DFT results

r2SCAN+rVV10 run on Ba2MnGaTe5 (Cmc21) finished: magnitude of e²qQ/h at the Ga site = 13.3 MHz, Ga NQR frequency ν_NQR (highest line) = 7.17 MHz
r2SCAN+rVV10 run on CuScSn2Se5 (Cmc2_1) finished: magnitude of e²qQ/h at the Sc site = 1.38 MHz, Sc NQR frequency ν_NQR (highest line) = 0.285 MHz
DFT (r2SCAN) run on CoNiRhPt (I-4m2) finished: magnitude of e²qQ/h at the Ni site = 3.32 MHz, Ni NQR frequency ν_NQR (highest line) = 1.66 MHz, electric field gradient (EFG) Vzz at rhodium nuclei = 2.68 ×10²¹ V/m², (Vxx − Vyy)/Vzz at the Rh site = 0.00
DFT (r2SCAN) run on MnNiGe (P-62m) finished: magnitude of e²qQ/h at the Ni site = 3.46 MHz, Ni NQR frequency ν_NQR (highest line) = 1.75 MHz
DFT (r2SCAN) run on YRhIrGe2 (I-4m2) finished: magnitude of e²qQ/h at the Ge site = 16.1 MHz, Ge NQR frequency ν_NQR (highest line) = 2.65 MHz
DFT (r2SCAN) run on LaInPO (R-3m) finished: magnitude of e²qQ/h at the In site = 188 MHz, In NQR frequency ν_NQR (highest line) = 31.3 MHz, electric field gradient (EFG) Vzz at phosphorus nuclei = -2.65 ×10²¹ V/m², (Vxx − Vyy)/Vzz at the P site = 0.00, electric field gradient (EFG) Vzz at oxygen nuclei = -0.81 ×10²¹ V/m², (Vxx − Vyy)/Vzz at the O site = 0.00
DFT (r2SCAN) run on Ca2ScTcO6 (P21/c) finished: magnitude of e²qQ/h at the Sc site = 7.12 MHz, Sc NQR frequency ν_NQR (highest line) = 1.40 MHz, electric field gradient (EFG) Vzz at technetium nuclei = -9.34 ×10²¹ V/m², (Vxx − Vyy)/Vzz at the Tc site = 0.15, magnitude of e²qQ/h at the Tc site = 29.1 MHz, Tc NQR frequency ν_NQR (highest line) = 4.85 MHz
DFT (r2SCAN) run on RhGeSbO6 (P-31c) finished: magnitude of e²qQ/h at the O site = 8.52 MHz, O NQR frequency ν_NQR (highest line) = 2.52 MHz
r2SCAN+U run on SrMnSeO6 (P312) finished: magnitude of e²qQ/h at the Mn site = 14.1 MHz, Mn NQR frequency ν_NQR (highest line) = 4.24 MHz, electric field gradient (EFG) Vzz at selenium nuclei = 0.93 ×10²¹ V/m², (Vxx − Vyy)/Vzz at the Se site = 0.06, electric field gradient (EFG) Vzz at oxygen nuclei = 12.6 ×10²¹ V/m², (Vxx − Vyy)/Vzz at the O site = 0.77
DFT (r2SCAN) run on BaPdInGa (R3m) finished: magnitude of e²qQ/h at the Pd site = 137 MHz, Pd NQR frequency ν_NQR (highest line) = 41.0 MHz, electric field gradient (EFG) Vzz at indium nuclei = 1.15 ×10²¹ V/m², (Vxx − Vyy)/Vzz at the In site = 0.00, magnitude of e²qQ/h at the In site = 21.4 MHz, In NQR frequency ν_NQR (highest line) = 3.57 MHz
DFT (r2SCAN) run on BaCaRhIn2 (P4/mmm) finished: magnitude of e²qQ/h at the Ca site = 5.58 MHz, Ca NQR frequency ν_NQR (highest line) = 1.20 MHz, electric field gradient (EFG) Vzz at rhodium nuclei = 8.56 ×10²¹ V/m², (Vxx − Vyy)/Vzz at the Rh site = 0.00, electric field gradient (EFG) Vzz at indium nuclei = -26.3 ×10²¹ V/m², (Vxx − Vyy)/Vzz at the In site = 0.77
DFT (r2SCAN) run on Ba2SrReO6 (R-3) finished: magnitude of e²qQ/h at the Sr site = 19.7 MHz, Sr NQR frequency ν_NQR (highest line) = 3.27 MHz, electric field gradient (EFG) Vzz at rhenium nuclei = -23.4 ×10²¹ V/m², (Vxx − Vyy)/Vzz at the Re site = 0.01, magnitude of e²qQ/h at the Re site = 1098 MHz, Re NQR frequency ν_NQR (highest line) = 330 MHz
DFT (r2SCAN) run on Th2CuC2 (I4/mmm) finished: magnitude of e²qQ/h at the Cu site = 52.8 MHz, Cu NQR frequency ν_NQR (highest line) = 26.4 MHz, electric field gradient (EFG) Vzz at carbon nuclei = 0.33 ×10²¹ V/m², (Vxx − Vyy)/Vzz at the C site = 0.00
DFT (r2SCAN) run on AgMnOS (P4/nmm) finished: magnitude of e²qQ/h at the S site = 10.9 MHz, S NQR frequency ν_NQR (highest line) = 5.45 MHz
DFT (r2SCAN) run on NdZnSbO (P4/nmm) finished: magnitude of e²qQ/h at the Sb site = 54.3 MHz, Sb NQR frequency ν_NQR (highest line) = 16.3 MHz
DFT (r2SCAN) run on CaIr3Ga2 (P6/mmm) finished: magnitude of e²qQ/h at the Ga site = 40.3 MHz, Ga NQR frequency ν_NQR (highest line) = 20.2 MHz